DFT results

[PBEsol] TaW2AlC2 [P63/mmc, #194]: volume of the conventional unit cell = 150.0 Å³, number of atoms in the cell = 12
[r2SCAN] Cs2KRbAu4Se4 [Imm2]: unit-cell volume (24 atoms) = 828.5 Å³
[HSE06] CuAl2S3I [Cm]: unit cell volume = 317.1 Å³, number of atoms in the cell = 14
[PBE] antiperovskite Mn3GaC: cell volume V = 55.14 Å³, number of formula units Z = 1
[TPSS] NaLiTa2S6 [Cmmm, #65]: cell volume V = 408.8 Å³, number of formula units Z = 2
[revTPSS] Mg4HfSnSi2N8 [P1]: cell volume V (16 atoms) = 197.4 Å³, volume per atom = 12.34 Å³
[HSE06+D3] C2I4O2Pt2 [C2/c]: unit cell volume (Z = 4) = 1227 Å³
[r²SCAN+rVV10] Na3SiSe4 [P21/c]: conventional cell volume (64 atoms) = 1646 Å³, volume per atom = 25.72 Å³
[r2SCAN] Mn5Co3Sb4 [P-43m, #215]: volume of the conventional unit cell = 202.7 Å³, number of formula units Z = 1
[r2SCAN] HfPtPd2 [P4/mmm, #123]: volume of the conventional unit cell = 63.37 Å³, number of atoms in the cell = 4
[r2SCAN] Nb3O5 [P1]: cell volume V = 191.8 Å³, number of formula units Z = 2
[r2SCAN] Co2AlGe [Pmma, #51]: cell volume V = 93.04 Å³, number of atoms in the cell = 8, volume per atom = 11.63 Å³
[rev-vdW-DF2] PbFeCO2 [P4/mmm, #123]: cell volume V = 58.72 Å³, number of formula units Z = 1, volume per atom = 11.74 Å³
[PBEsol] Rb3Pd4F12 [P4/mmm, #123]: cell volume V (19 atoms) = 295.1 Å³
[HSE06] Zr2AuC [P63/mmc, #194]: cell volume (8 atoms) = 135.1 Å³
[PBEsol] MnIr4Al5 [P4/mmm, #123]: volume of the unit cell (Z = 1) = 131.2 Å³, volume per atom = 13.12 Å³